DFT results

Task: estimate the r2SCAN+rVV10 result for orthorhombic Y$_3$GaTe$_2$ (Immm, No. 71).
Answer: CIE L* 65, a* coordinate in CIELAB color space 3, colour coordinate b* 0.00 and chroma C* 3

Q: What does DFT (r2SCAN) give for orthorhombic Ca$_6$Zn$_5$Ge (Cmmm, No. 65)?
A: The spectral width of the hyperbolic regime is 0.00 eV and the mean imaginary part of the interband dielectric function from 800 to 2500 nm is 28.

Q: What does r2SCAN+rVV10 give for KSbP2Se6 (P21)?
A: The occupation n_4p per Se atom is 4.5 and the VBM-referenced center of mass of the occupied Se 4p partial DOS is -2.03 eV.

Task: estimate the r2SCAN+U result for monoclinic Li$_2$NiP$_4$O$_{12}$ (Cc, No. 9).
Answer: distance between the nearest phosphorus and oxygen atoms 1.47 Å, distance between the nearest lithium and oxygen atoms 1.92 Å and distance between the nearest nickel and oxygen atoms 2.02 Å

Task: estimate the r2SCAN shifted to the HSE06 gap result for LaNdCu2O2S2 (P4mm).
Answer: refractive index perpendicular to the c axis at 589 nm 2.69 and refractive index along the c axis at 589 nm 2.53

Task: estimate the r2SCAN+SOC result for holes in HgCdTeSe (R3m) (remark: The undoped crystal's own electrons and holes change the coefficient by 10 μV/K or more up to 10¹⁹ per cm³ at 300 K, up to 10¹⁹ at 600 K and up to 10²⁰ at 900 K, and the second set's often at heavier doping and lower temperature too. Those values, of which some even have their sign reversed, hang on the overlap, and on giving electrons and holes the same relaxation time. r2SCAN can close a real gap. HSE06 gives these bands a gap of 0.10 eV).
Answer: S (600 K, doping 1e+18 cm⁻³) -20 uV/K, S (600 K, doping 1e+19 cm⁻³) 84 uV/K, S (600 K, doping 1e+20 cm⁻³) 125 uV/K and S (600 K, doping 1e+21 cm⁻³) 47 uV/K

Q: What does DFT (r2SCAN) give for cubic AuIn$_5$S$_8$ (F$\bar{4}$3m, No. 216)?
A: The electron effective mass m$_n$* (density of states) is 0.10 m_e, the effective density of states at the conduction band edge at 300 K is 8.4e+17 per cm³, the ΔE to next CB is 1.28 eV, the effective mass of a hole (m*$_h$) is 1.4 m_e, the m*$_{DOS}$,h is 8.5 m_e and the 300 K effective density of valence-band states N$_V$ is 6.2e+20 per cm³.

Task: estimate the r2SCAN+U result for Ni(SeO3)2 (P21/c).
Answer: hole–LO-phonon Fröhlich coupling α$_h$ 1.50, E$_b$ (hole polaron) 105 meV, polaronic hole mass 3.6 m_e and mean longitudinal optical phonon energy 68 meV

Task: estimate the DFT (r2SCAN) result for rhombohedral NiCuF$_6$ (R$\bar{3}$, No. 148) (remark: doubtful).
Answer: mean atomic volume 11 Å³/atom

Q: What does DFT (r2SCAN) give for orthorhombic TlCoPaS$_3$ (Cmcm, No. 63) (remark: without LO-TO splitting)?
A: The highest-frequency Γ mode without LO–TO splitting is 306 cm⁻¹.

Q: What does DFT (r2SCAN) give for the 193Ir Mössbauer spectrum of hexagonal Hf$_6$IrSn$_2$ (P$\bar{6}$2m, No. 189)?
A: The chemical isomer shift of Ir relative to iridium metal is 2.54 mm/s.

Q: What does DFT (r2SCAN) give for monoclinic FeRh$_2$Se$_4$ (Cm, No. 8)?
A: The average Fe Bader charge is 0.94 e, the average Rh Bader charge is 0.29 e and the average Se Bader charge is -0.38 e.